Simulation summary

ZrTaFe (Imma) was studied in r2SCAN, where its modulus of the Fe atomic spin moment with SO coupling equals 2.12 μB.
CrPd2Pt (P4/mmm) was studied in r2SCAN, where its modulus of the Cr atomic spin moment with SO coupling equals 3.37 μB.
Within r2SCAN+U+rVV10, TlCu2MnCl8 (P-1) is found to have a modulus of the Cu atomic spin moment with SO coupling of 0.58 μB and a modulus of the Mn atomic spin moment with SO coupling of 3.77 μB.
Hf4Co2Ga5 (P2/m) was studied in r2SCAN, where its modulus of the Co atomic spin moment with SO coupling equals 0.83 μB.
Within r2SCAN, PbYbF6 (C2/m) is found to have a modulus of the Yb atomic spin moment with SO coupling of 0.88 μB and a net spin magnetic moment including spin–orbit interaction of 0.92 μB per formula unit.
Tl2Ra2Ca2Cu3O10 (Imm2, orthorhombic) was studied in r2SCAN, where its modulus of the Cu atomic spin moment with SO coupling equals 0.43 μB.
Li2Cr2SnO6 (Cmce, orthorhombic) was studied in r2SCAN+U, where its modulus of the Cr atomic spin moment with SO coupling equals 2.43 μB.
U2Mn12P7 (P-6) was studied in r2SCAN, where its modulus of the U atomic spin moment with SO coupling equals 2.04 μB and its net spin magnetic moment including spin–orbit interaction equals 2.97 μB per formula unit.
Within r2SCAN+rVV10, Ca2CuO2I2 (I4/mmm, tetragonal) is found to have a modulus of the Cu atomic spin moment with SO coupling of 0.50 μB.
Ba2MnTaO6 (Pnma, orthorhombic) was studied in r2SCAN+U, where its modulus of the Mn atomic spin moment with SO coupling equals 3.38 μB.
Tl2PaBr6 (P2_1/c, monoclinic) was studied in r2SCAN+rVV10, where its modulus of the Pa atomic spin moment with SO coupling equals 0.89 μB and its net spin magnetic moment including spin–orbit interaction equals 0.94 μB per formula unit.
GdHgSbO (P4/nmm) was studied in r2SCAN, where its modulus of the Gd atomic spin moment with SO coupling equals 6.85 μB.
Within r2SCAN, MnRuRhSn (F-43m) is found to have a modulus of the Mn atomic spin moment with SO coupling of 3.95 μB and a modulus of the Rh atomic spin moment with SO coupling of 0.18 μB.
Within r2SCAN+rVV10, HgRuCl6 (C2/m, monoclinic) is found to have a modulus of the Ru atomic spin moment with SO coupling of 1.25 μB.
AcGaNpO6 (P312, trigonal) was studied in r2SCAN+U, where its modulus of the Np atomic spin moment with SO coupling equals 0.99 μB and its net spin magnetic moment including spin–orbit interaction equals 0.95 μB per formula unit.
Within r2SCAN+rVV10, NpHBr5 (C2/c, monoclinic) is found to have a modulus of the Np atomic spin moment with SO coupling of 2.80 μB and a net spin magnetic moment including spin–orbit interaction of 2.88 μB per formula unit.